Experiment gives BP (F-43m) a refractive index of 3.3 (at 496 nm, 298 K, Brewster angle).
Q: What does MGGAC give for zinc-blende BP?
A: The onset of strong absorption (10 per μm) is 4.289 eV, the reflectance at 589 nm is 24.06 %, the refractive index at 589 nm is 2.926, the extinction coefficient at 589 nm is 0.000, the refractive index at 193 nm is 5.271 and the extinction coefficient at 193 nm is 1.924.

Q: What does GGA-PBEsol give for LiLa₂RuO₆ in P2₁/c (+2.4% (001) biaxial strain, out-of-plane dimension fixed)?
A: The onset of strong absorption (10 per μm) is 1.905 eV, the reflectance at 589 nm is 32.17 %, the refractive index at 589 nm is 3.252, the extinction coefficient at 589 nm is 1.047, the refractive index at 193 nm is 2.244 and the extinction coefficient at 193 nm is 1.250.

Task: estimate the HSE result for Cu2GeSe3 in Cmc21.
Answer: onset of strong absorption (10 per μm) 1.516 eV, reflectance at 589 nm 31.13 %, refractive index at 589 nm 3.144, extinction coefficient at 589 nm 1.042, refractive index at 193 nm 2.225 and extinction coefficient at 193 nm 1.379

In experiments on unstrained SnO (P4/nmm), the refractive index is 2.78 (at 589 nm).
Q: What does DSH give for SnO in Pca2₁ (+3% strain applied along the [100] axis)?
A: The onset of strong absorption (10 per μm) is 3.619 eV, the reflectance at 589 nm is 19.08 %, the refractive index at 589 nm is 2.551, the extinction coefficient at 589 nm is 0.000, the refractive index at 193 nm is 1.689 and the extinction coefficient at 193 nm is 1.383.

Task: estimate the GGA-PBEsol result for pyrite-type GeN₂ in Pa3̄ (uniaxially strained by -3% along [111], zero transverse strain).
Answer: onset of strong absorption (10 per μm) 3.773 eV, reflectance at 589 nm 22.25 %, refractive index at 589 nm 2.785, extinction coefficient at 589 nm 0.000, refractive index at 193 nm 3.030 and extinction coefficient at 193 nm 1.888

Q: What does GGA-PBEsol give for Cu₂BiSbS₂Cl₄ in Amm2?
A: The onset of strong absorption (10 per μm) is 1.525 eV, the reflectance at 589 nm is 32.64 %, the refractive index at 589 nm is 3.390, the extinction coefficient at 589 nm is 0.927, the refractive index at 193 nm is 1.491 and the extinction coefficient at 193 nm is 1.778.

Q: What does N12 give for ordered Ba₀.₅Ca₀.₅Al₂Se₂Te₂ in C222?
A: The onset of strong absorption (10 per μm) is 2.963 eV, the reflectance at 589 nm is 24.77 %, the refractive index at 589 nm is 2.982, the extinction coefficient at 589 nm is 0.000, the refractive index at 193 nm is 1.597 and the extinction coefficient at 193 nm is 2.164.

Task: estimate the TPSS result for LaGaTe₂ in Pmn2₁.
Answer: onset of strong absorption (10 per μm) 1.651 eV, reflectance at 589 nm 49.45 %, extinction coefficient at 589 nm 1.730, refractive index at 193 nm 0.902 and extinction coefficient at 193 nm 2.181

Task: estimate the r²SCAN result for Li₂SrPbP₂ in P3̄m1.
Answer: onset of strong absorption (10 per μm) 1.640 eV, reflectance at 589 nm 49.55 %, refractive index at 589 nm 4.832, extinction coefficient at 589 nm 2.073, refractive index at 193 nm 1.284 and extinction coefficient at 193 nm 1.747